DFT results

DFT (r2SCAN) run on Pd5B3 (palladium boride) in I4/mcm finished: cell volume = 366.1 Å³, number of formula units Z = 4
DFT-LDA run on fluorite-type mercury(II) fluoride finished: conventional cell volume = 163.2 Å³, number of formula units Z = 4
DFT (PBEsol) run on PdPt3Si4 (palladium platinum silicide) in Cm finished: unit-cell volume = 473.4 Å³, number of atoms in the cell = 32
DFT (r2SCAN) run on InTi4N3 (indium titanium nitride) in P-6m2 finished: unit cell volume = 189.0 Å³, number of formula units Z = 2
DFT (r2SCAN) run on WIr3 intermetallic in Pm-3m finished: cell volume (Z = 1) = 58.28 Å³, volume per atom = 14.57 Å³
DFT (r2SCAN) run on Dy2PdGeO6 in P42/mnm finished: unit cell volume = 253.6 Å³, number of formula units Z = 2, volume per atom = 12.68 Å³
PBE+U run on FeTlOF3 in P21 finished: cell volume V = 177.6 Å³, number of formula units Z = 2
DFT (r2SCAN) run on LiLu2Al in Fm-3m finished: unit cell volume (Z = 4) = 356.6 Å³
OFR2 run on Bi4O4TeS in Cmmm finished: unit-cell volume (Z = 2) = 375.5 Å³
hybrid DFT (HSE06) run on AuAlS2 (gold aluminum sulfide) in Pna21 finished: unit cell volume (16 atoms) = 365.8 Å³
r2SCAN+D3(BJ)-ATM run on MgSn2 intermetallic in C2/m finished: volume of the unit cell (6 atoms) = 148.4 Å³, volume per atom = 24.74 Å³
r2SCAN+U run on ferrous oxide in P-4m2 finished: unit cell volume (16 atoms) = 196.2 Å³
SevenNet-l3i5 (machine-learned potential) run on Mn3Co2PtNi2 intermetallic in Fmm2 (remark: doubtful: it relaxed to a cell whose proportions differ from the given one's by over 8%) finished: conventional cell volume (32 atoms) = 383.6 Å³, volume per atom = 11.99 Å³
rVV10 run on ScB2N3 in P-6m2 finished: unit cell volume (12 atoms) = 123.9 Å³
DFT (r2SCAN) run on CuAl3Te5 (copper aluminum telluride) in P1 finished: unit cell volume = 270.6 Å³, number of formula units Z = 1, volume per atom = 30.07 Å³
PET-OMat-S (machine-learned potential) run on GaAl3As4 (gallium aluminum arsenide) in P-43m finished: conventional cell volume = 188.9 Å³, number of formula units Z = 1, volume per atom = 23.61 Å³
DFT (r2SCAN) run on Y2InO (yttrium indium oxide) in R-3m finished: volume of the unit cell (hexagonal axes, Z = 3) = 247.5 Å³, volume per atom = 20.63 Å³
DFT (PBEsol) run on Ag2Al2SSe3 in C2 finished: unit cell volume (16 atoms) = 368.8 Å³
DFT (PBEsol) run on Ir2Cu2Rh intermetallic in C2/m (remark: doubtful: it relaxed to a cell whose proportions differ from the given one's by over 8%) finished: volume of the conventional unit cell = 130.8 Å³, number of atoms in the cell = 10
DFT (r2SCAN) run on Li3La intermetallic in P4/mmm finished: unit-cell volume = 111.2 Å³, number of atoms in the cell = 4, volume per atom = 27.81 Å³
DFT (r2SCAN) run on LaThRu2 in I-4m2 finished: cell volume V = 362.7 Å³, number of formula units Z = 4, volume per atom = 22.67 Å³
DFT-LDA run on TaMo2 intermetallic in I4/mmm finished: unit cell volume = 94.00 Å³, number of atoms in the cell = 6
r2SCAN+D4 run on InSiO3 in P-31m finished: volume of the conventional unit cell = 132.5 Å³, number of atoms in the cell = 10
r2SCAN+rVV10 run on PbSnMo2S6 (lead tin molybdenum sulfide) in Pc finished: volume of the unit cell = 425.4 Å³, number of atoms in the cell = 20, volume per atom = 21.27 Å³